compound	space group	system	theory	remark	result
monoclinic Na₂ScBiSe₂S₂	P2/m	(001) biaxial strain, ε∥ = +1.5%, ε⊥ = 0	SevenNet-0+D3(BJ) (machine-learned potential)	-	E_strain 3.719 meV per atom; average in-plane stress (σxx + σyy)/2 (tensile > 0) 1.675 GPa
monoclinic Pb₇S₅Se₂	C2/m	(001) biaxial strain, ε∥ = +3%, ε⊥ = 0	DFT-r2SCAN	-	E_strain 18.50 meV per atom; average in-plane stress (σxx + σyy)/2 (tensile > 0) 3.366 GPa
B3 BeS	-	under biaxial strain of -1% in the (111) plane	DFT-r2SCAN	-	E_strain 2.276 meV per atom; average in-plane stress (σxx + σyy)/2 (tensile > 0) -2.459 GPa
cubic Sc₄PSe₃	Pm-3m	under biaxial strain of +2% in the (111) plane	DFT-PBEsol	-	E_strain 6.859 meV per atom; average in-plane stress (σxx + σyy)/2 (tensile > 0) 2.820 GPa
Heusler MnCo₂Sn	-	under biaxial strain of -1.5% in the (001) plane	DFT-HSE06	doubtful	E_strain 4.139 meV per atom; average in-plane stress (σxx + σyy)/2 (tensile > 0) -2.741 GPa
monoclinic SiP	C2/m	uniaxial [010] strain of -1.5%	r²SCAN+D3(BJ)	-	E_strain 2.443 meV per atom; σ_uniaxial (tensile > 0) -2.579 GPa
trigonal Sr₂CaO₃	P-3m1	under biaxial strain of +0.5% in the (0001) plane	DFT-r2SCAN	-	E_strain 0.404 meV per atom; average in-plane stress (σxx + σyy)/2 (tensile > 0) 0.992 GPa
tetragonal Sr₃Ge₂O₇	I4/mmm	uniaxial [110] strain of +3%	MACE-MPA-0 (machine-learned potential)	-	E_strain 7.808 meV per atom; σ_uniaxial (tensile > 0) 6.423 GPa